Computed values

Formula  Space group  Method  Result
CeMn(PO4)2  #164  r²SCAN+U  saturation magnetisation μ_0M_s 0.38 T
Ca2LaPt  #62  r²SCAN  saturation magnetisation μ_0M_s 0.046 T; spin polarisation P(E_F) 10 %
CuSiF6·4H2O  #14  r²SCAN+rVV10  saturation magnetisation μ_0M_s 0.068 T
MoPt12Al3  P4/mmm  r²SCAN  saturation magnetisation μ_0M_s 0.036 T; spin polarisation P(E_F) 9 %
Cs2RbWF6  #225  r²SCAN+U  saturation magnetisation μ_0M_s 0.17 T
CrAmO4  #141  r²SCAN+U  saturation magnetisation μ_0M_s 0.97 T; spin polarisation P(E_F) 100 %
Zr3CoN  #63  r²SCAN  saturation magnetisation μ_0M_s 0.11 T; spin polarisation P(E_F) 7 %
NbMnCoRu  #216  r²SCAN  saturation magnetisation μ_0M_s 1.04 T; spin polarisation P(E_F) 57 %
Ba3AlO  #221  r²SCAN+rVV10  saturation magnetisation μ_0M_s 0.054 T; spin polarisation P(E_F) -39 %
Y6GaSe4  Cmcm  r²SCAN+rVV10  saturation magnetisation μ_0M_s 0.054 T; spin polarisation P(E_F) -1 %
Ca2MnPt7P3  I-4m2  r²SCAN  saturation magnetisation μ_0M_s 0.26 T; spin polarisation P(E_F) 22 %
Pd3Pt  #187  r²SCAN  saturation magnetisation μ_0M_s 0.32 T; spin polarisation P(E_F) -59 %
La2YbH8  #71  r²SCAN  saturation magnetisation μ_0M_s 0.010 T; spin polarisation P(E_F) -76 %
Ti12PdZn3  P4/mmm  r²SCAN  saturation magnetisation μ_0M_s 0.069 T; spin polarisation P(E_F) 2 %
NaLiRuF6  #15  r²SCAN  saturation magnetisation μ_0M_s 0.21 T
Co2Ni8Ge  #12  r²SCAN  saturation magnetisation μ_0M_s 0.81 T; spin polarisation P(E_F) -62 %
Cu2NiF5  #63  r²SCAN+U  saturation magnetisation μ_0M_s 0.34 T; spin polarisation P(E_F) -100 %
Cs2AcUS4  #10  r²SCAN+rVV10  saturation magnetisation μ_0M_s 0.13 T
Cr2Ru3Ir3  #6  r²SCAN  saturation magnetisation μ_0M_s 0.17 T; spin polarisation P(E_F) 8 %
C15 HfCo2  #227  r²SCAN  saturation magnetisation μ_0M_s 0.58 T; spin polarisation P(E_F) 8 %
Sr6BiSe4  #63  r²SCAN+rVV10  saturation magnetisation μ_0M_s 0.032 T; spin polarisation P(E_F) 27 %
KNaNp2Br8  #2  r²SCAN+U  saturation magnetisation μ_0M_s 0.21 T
Na4In3RuO8  #166  r²SCAN  saturation magnetisation μ_0M_s 0.061 T
Ba6CuAg3  #11  r²SCAN  saturation magnetisation μ_0M_s 0.016 T; spin polarisation P(E_F) -11 %
V6Mn5Ge  #71  r²SCAN  saturation magnetisation μ_0M_s 0.034 T; spin polarisation P(E_F) 31 %
VMnCo2  #123  r²SCAN  saturation magnetisation μ_0M_s 0.94 T; spin polarisation P(E_F) -88 %
CsRb2NpF8  #119  r²SCAN+U  saturation magnetisation μ_0M_s 0.096 T
BaPd8O16  #7  r²SCAN  saturation magnetisation μ_0M_s 0.075 T; spin polarisation P(E_F) 88 %
BaCuMnSe3  #63  r²SCAN  saturation magnetisation μ_0M_s 0.33 T; spin polarisation P(E_F) 89 %
Cs3AmF7  #8  r²SCAN  saturation magnetisation μ_0M_s 0.23 T
Ni14PtAl  Amm2  r²SCAN  saturation magnetisation μ_0M_s 0.64 T; spin polarisation P(E_F) -65 %
CsUH2Cl8  #2  r²SCAN+rVV10  saturation magnetisation μ_0M_s 0.037 T